Calculated properties

Calculations on Rh5Ge7 in I4mm with r2SCAN yield a Fermi-level density of states of 0.44 per eV per atom.
In experiments on PoO2 (cubic, Fm-3m), the formation enthalpy is -252 kJ/mol (298.15 K). With r2SCAN, we obtain for PoO2 in P63/mmc a ΔH_f of -0.67 eV atom⁻¹.